First-principles data

Q: What does PBEsol give for trigonal SrInSnH (space group No. 156)?
A: The unit-cell volume (Z = 1) is 94.98 Å³.

Q: What does r2SCAN give for trigonal EuSO$_4$ (space group No. 164)?
A: The unit-cell volume is 179.9 Å³, the number of formula units Z is 2 and the volume per atom is 14.99 Å³.